{"compound": "Sr6Ge2NS", "space_group": "P21/c", "method": "r2SCAN+rVV10", "magnetization [T]": 0.039, "P(EF) [%]": -91}
{"compound": "Ba3Rh2HfO9", "space_group": "P-3m1, no. 164", "method": "r²SCAN", "magnetization [T]": 0.12, "P(EF) [%]": -100}
{"compound": "BaAgVTe3", "space_group": "P2_1/m, no. 11", "method": "r2SCAN+rVV10", "magnetization [T]": 0.13, "P(EF) [%]": 88}
{"compound": "Ca2MnNi3As4", "space_group": "P-4m2", "method": "r²SCAN", "magnetization [T]": 0.27, "P(EF) [%]": -5}